[HSE12s] Ga4Al2PSb2As3 (P1) (remark: doubtful: it includes the strain energy of another functional's geometry): mixing energy relative to Ga4Al2PAs5 and Ga4Al2PSb5 in the R3 structure = 14.53 meV atom⁻¹